DFT results

Ba3Hf2Se7 (space group I4/mmm) was studied in r2SCAN + spin-orbit coupling (remark: The undoped crystal's own electrons and holes change the coefficient by 10 μV/K or more up to 10¹⁸ per cm³ at 600 K and up to 10¹⁹ at 900 K, and the second set's often at heavier doping and lower temperature too. Those values, of which some even have their sign reversed, hang on the gap, and on giving electrons and holes the same relaxation time. r2SCAN usually makes a gap too narrow. HSE06 gives these bands a gap of 0.94 eV), where its intrinsic carrier density at 300 K equals 1.6e+14 per cm³, its intrinsic carrier density at 600 K equals 2e+17 per cm³ and its intrinsic carrier density at 900 K equals 2.9e+18 per cm³.